DFT results

perovskite dysprosium manganite by r2SCAN+U -> T_C (4f magnetic moments excluded) 98 K, magnetic ordering temperature in the mean-field approximation with 4f moments omitted 157 K, Weiss temperature neglecting the 4f magnetic moments 157 K, magnon energy bandwidth 42 meV, spin-wave stiffness 36 meV Å², A_ex 1.0 pJ/m